According to r2SCAN+rVV10 and r2SCAN, KBa₄Sb₃O (I4/mcm) has a vibrational frequency with the highest IR intensity of 267 cm^-1, a maximum IR mode intensity of 1167 km/mol, an IR intensity summed over all modes of 3037 km/mol and a highest polar LO phonon frequency of 326 cm^-1.